Computed values

| compound | symmetry | functional | result |
|---|---|---|---|
| Tl3W2Cl9 | P63/mmc | r2SCAN+U+rVV10 | E$_{form}$ -1.15 eV atom⁻¹ |
| HIrSSe | P3m1 | r2SCAN+rVV10 | E above hull 31 meV per atom; cohesion energy 4.25 eV atom⁻¹; D$_{calc}$ 7.69 g/cc; ΔE$_{f}$ with SOC -0.321 eV atom⁻¹ |